half-Heusler ZrPtPb, temperature: 300 | Boltzmann equation in r²SCAN | mean lattice thermal conductivity at 300 K by the Boltzmann equation in r2SCAN: 10.84 W/(m K) | lattice thermal conductivity in its worst direction at 300 K by the Boltzmann equation in r2SCAN: 10.84 W/(m K) | ratio of the best direction's lattice thermal conductivity to the worst's at 300 K by the Boltzmann equation in r2SCAN: 1.00 | mean width of the phonons, as a share of their frequency, at 300 K by the Boltzmann equation in r2SCAN: 0.60 % | share of the lattice thermal conductivity that is tunnelling between modes at 300 K by the Boltzmann equation in r2SCAN: 0.35 %
KSnSb (R3m), temperature: 300 | Boltzmann equation in r²SCAN | mean lattice thermal conductivity at 300 K by the Boltzmann equation in r2SCAN: 2.54 W/(m K) | lattice thermal conductivity in its worst direction at 300 K by the Boltzmann equation in r2SCAN: 1.48 W/(m K) | ratio of the best direction's lattice thermal conductivity to the worst's at 300 K by the Boltzmann equation in r2SCAN: 2.07 | mean width of the phonons, as a share of their frequency, at 300 K by the Boltzmann equation in r2SCAN: 2.01 % | share of the lattice thermal conductivity that is tunnelling between modes at 300 K by the Boltzmann equation in r2SCAN: 1.37 %
K<sub>2</sub>AuAl<sub>3</sub>Te<sub>6</sub> (No. 15), temperature: 300 | Boltzmann equation in r²SCAN | mean lattice thermal conductivity at 300 K by the Boltzmann equation in r2SCAN: 0.38 W/(m K) | lattice thermal conductivity in its worst direction at 300 K by the Boltzmann equation in r2SCAN: 0.24 W/(m K) | ratio of the best direction's lattice thermal conductivity to the worst's at 300 K by the Boltzmann equation in r2SCAN: 1.97 | mean width of the phonons, as a share of their frequency, in r2SCAN at 300 K: 5.2 % | share of the lattice thermal conductivity that is tunnelling between modes in r2SCAN at 300 K: 42 %
MgAl<sub>2</sub>GeN<sub>4</sub> (No. 31), temperature: 300 | Boltzmann equation in r²SCAN | mean lattice thermal conductivity at 300 K by the Boltzmann equation in r2SCAN: 89.41 W/(m K) | lattice thermal conductivity in its worst direction at 300 K by the Boltzmann equation in r2SCAN: 83.68 W/(m K) | ratio of the best direction's lattice thermal conductivity to the worst's at 300 K by the Boltzmann equation in r2SCAN: 1.12 | mean width of the phonons, as a share of their frequency, in r2SCAN at 300 K: 0.3 % | share of the lattice thermal conductivity that is tunnelling between modes at 300 K by the Boltzmann equation in r2SCAN: 0.24 %
CuAu<sub>3</sub>O<sub>6</sub> (No. 1), temperature: 300 | Boltzmann equation in r²SCAN | mean lattice thermal conductivity at 300 K by the Boltzmann equation in r2SCAN: 27.81 W/(m K) | lattice thermal conductivity in its worst direction at 300 K by the Boltzmann equation in r2SCAN: 14.66 W/(m K) | ratio of the best direction's lattice thermal conductivity to the worst's at 300 K by the Boltzmann equation in r2SCAN: 2.50 | mean width of the phonons, as a share of their frequency, at 300 K by the Boltzmann equation in r2SCAN: 0.49 % | share of the lattice thermal conductivity that is tunnelling between modes at 300 K by the Boltzmann equation in r2SCAN: 0.20 %
Ga<sub>4</sub>GeSb<sub>2</sub>Se (No. 121) | Boltzmann equation in r²SCAN | mean lattice thermal conductivity at 300 K by the Boltzmann equation in r2SCAN: 8.86 W/(m K) | lattice thermal conductivity in its worst direction at 300 K by the Boltzmann equation in r2SCAN: 8.30 W/(m K) | ratio of the best direction's lattice thermal conductivity to the worst's at 300 K by the Boltzmann equation in r2SCAN: 1.10 | mean width of the phonons, as a share of their frequency, at 300 K by the Boltzmann equation in r2SCAN: 0.89 % | share of the lattice thermal conductivity that is tunnelling between modes at 300 K by the Boltzmann equation in r2SCAN: 1.24 %